Calculated properties

face-centered cubic Kr | PET-OMat-S+D3(BJ) (machine-learned potential) | unit cell volume (4 atoms): 207.8 Å³
Na2LaSbS4 in P2/m | r²SCAN | unit cell volume (8 atoms): 193.7 Å³